First-principles data

## Cu$_{3}$Mg$_{3}$(AsO$_{4}$)$_{4}$ (P2$_{1}$/c)
r2SCAN+U results
volume of the unit cell: 624.0 Å³
number of atoms in the cell: 52